First-principles data

With r²SCAN, we obtain for ilmenite-type magnesium metagermanate (R-3, #148) a magnetic moment of 0.00 μB/formula unit.
Calculations on hexagonal chromium monosulfide (P63/mmc, #194) with r²SCAN (remark: not the ground state) yield a magnetic moment per formula unit of 3.98 μB.
With r²SCAN, we obtain for triclinic Ag4TeSe3S4 (P1, #1) a net magnetic moment per formula unit of 0.00 μB.
With r²SCAN+rVV10, we obtain for LiHf3S6 (P-3m1) a magnetic moment of 0.00 μB per formula unit.
Calculations on inverse Heusler Fe2NiAl with r²SCAN yield a net magnetic moment per formula unit of 5.07 μB.
Calculations on orthorhombic RhAsSe (Pmn21, #31) with r²SCAN+rVV10 yield a total spin moment per formula unit of 0.00 μB.
With r²SCAN, we obtain for AgGaO2 (I-42d) a total spin moment per formula unit of 0.00 μB.
Calculations on orthorhombic MgReN3 (Aem2, #39) with r²SCAN yield a total spin moment of 0.00 μB/formula unit.